Calculated properties

Ga3PAs2 in P3m1 by PET-MAD-S 1.6+D3(BJ) (machine-learned potential) -> unit cell volume (Z = 1) 129.4 Å³
Ti2SiGe in Pmmm by r2SCAN -> volume of the unit cell 61.00 Å³, number of formula units Z 1
Li3Nb2VCo3Al3 in Cc by HSE06 -> conventional cell volume 611.1 Å³, number of atoms in the cell 48
NbTiMo4 in Cmm2 by HSE06 -> cell volume (12 atoms) 190.1 Å³
tetragonal Br4 Mn1 Rb2 in I4/mmm by LDA (remark: not the ground state) -> cell volume 436.3 Å³, number of atoms in the cell 14
rhombohedral Cd1 H6 Pt1 in R-3m by PET-MAD-S 1.6+D3(BJ) (machine-learned potential) -> unit cell volume (hexagonal axes) 274.9 Å³, number of atoms in the cell 24
CdSnP2 chalcopyrite by HSE06 -> conventional cell volume (Z = 4) 407.9 Å³, volume per atom 25.49 Å³
monoclinic Bi1 Co1 Ge1 O5 in P2_1/c by r2SCAN+U+rVV10 -> conventional cell volume (32 atoms) 351.7 Å³
TaTiSn2C4 in P3m1 by optPBE-vdW -> unit cell volume 122.3 Å³, number of atoms in the cell 8
orthorhombic In1 Sc1 Se4 Sn1 in F222 by PBEsol -> unit cell volume 705.3 Å³, number of atoms in the cell 28
rhombohedral Ca3 N8 Nb3 Ti1 in R-3m by r2SCAN -> volume of the unit cell (hexagonal axes, 45 atoms) 563.0 Å³
Ti6Co4CuAg in I4/mmm by EAM (force field) (remark: doubtful: it relaxed to a cell whose proportions differ from the given one's by over 8%) -> volume of the unit cell 358.9 Å³, number of formula units Z 2, volume per atom 14.96 Å³
trigonal As1 Cd6 K3 P5 Rb3 in P31m by r2SCAN -> cell volume V (Z = 1) 526.3 Å³
tetragonal Ba1 Ga4 K2 Si8 Te24 in P422 by r2SCAN+rVV10 -> cell volume V (39 atoms) 1406 Å³
InGa2AlO6 in Pna21 by r2SCAN -> volume of the unit cell 432.4 Å³, number of atoms in the cell 40
B2 YZn in Pm-3m by r2SCAN -> unit cell volume 45.28 Å³, number of formula units Z 1, volume per atom 22.64 Å³